DFT results

[DFT-r2SCAN] Nd2Fe2O3Se2 (I4/mmm, #139): highest phonon frequency = 560 cm-1, mean phonon frequency = 224 cm-1, Debye temperature of the mean phonon frequency = 429 K, widest phonon gap = 9 cm-1, zero point energy = 41.6 meV/atom, isochoric specific heat at 298 K = 0.328 J/(g K)
[DFT-r2SCAN] ZnTiAs2O6 (Cm, #8): bulk modulus = 72 GPa
[DFT-r2SCAN] La3Mg3Ir2Pd (P-62m, #189): states at Fermi level with spin-orbit coupling = 0.58 per eV per atom
[DFT-PBEsol] TiPtAl2 (P4/mmm): lowest optical phonon at the zone centre (negative if imaginary) = 123.5 cm⁻¹, resistivity from phonons at 300 K (in the basal plane) = 25.75 μΩ cm, resistivity from phonons at 300 K (along c) = 20.03 μΩ cm, electron-phonon coupling constant λ = 0.292, electrons' mean free path at 300 K = 13.73 nm